Crystal & Space group & Functional & Remark & Result & measured \\
\hline
Na3Zn2RhO6 & C2/m & r2SCAN & - & energy above hull (E_hull) 15 meV per atom; cohesive energy 3.85 eV atom⁻¹; DOS at the Fermi level 0.19 per eV per atom; unrenormalised electronic heat capacity coefficient 5.5 mJ/(mol K²); D_calc 5.16 g cm⁻³ & - \\
triclinic magnesium molybdate (MgMoO4) & P1̄ & r²SCAN, harmonic, at constant volume & - & lattice specific heat at 298 K in the harmonic approximation (r2SCAN) 108.0 J/(mol K) & MgMoO4 (C2/m): heat capacity = 26.57 cal/(mol K) (298 K) \\
hexagonal AcNi₃Cu₂ & P6/mmm & r2SCAN & - & energy above hull (E_hull) 0.0 meV per atom; cohesive energy 4.37 eV atom⁻¹; DOS at the Fermi level 0.55 per eV per atom; unrenormalised electronic heat capacity coefficient 7.74 mJ/(mol K²); D_calc 9.75 g cm⁻³; heat of formation with spin-orbit effects included -0.170 eV atom⁻¹ & - \\
triclinic Au₉InSn₂ & P1̄ & r2SCAN & - & energy above hull (E_hull) 48 meV per atom; cohesive energy 3.35 eV atom⁻¹; DOS at the Fermi level 0.29 per eV per atom; unrenormalised electronic heat capacity coefficient 8.3 mJ/(mol K²); D_calc 14.92 g cm⁻³; heat of formation with spin-orbit effects included -0.041 eV atom⁻¹ & - \\
Co₈₉Ta₁₁ glass & - & r2SCAN & a learned potential made the glass; some cells are partly ordered & S_vib at room temperature 3.75 k_B per atom; zero-point energy 34.8 meV per atom & - \\
Gd2SiO4Te & Pbcm & r2SCAN & - & Cv(50 K) 39.2 J/(mol K); Cv(100 K) 81.6 J/(mol K); Cv(200 K) 128.8 J/(mol K); Cv(298 K) 153.6 J/(mol K); Cv(600 K) 183.2 J/(mol K); Cv(1000 K) 192.8 J/(mol K) & - \\
orthorhombic RbGaH₂ & Pnma & r2SCAN & - & entropy of lattice vibrations at 50 K 18.8 J/(mol K); entropy of lattice vibrations at 100 K 43.2 J/(mol K); entropy of lattice vibrations at 200 K 76.8 J/(mol K); entropy of lattice vibrations at 298 K 101.2 J/(mol K); entropy of lattice vibrations at 600 K 153.6 J/(mol K); entropy of lattice vibrations at 1000 K 198.4 J/(mol K) & - \\
monoclinic La₂SnO₄ & C2/c & PET-MAD, harmonic, at constant volume, on a structure that the potential relaxed and DFT didn't & - & constant-volume heat capacity CV at 298 K (MLIP, harmonic approximation) 150.5 J/(mol K) & - \\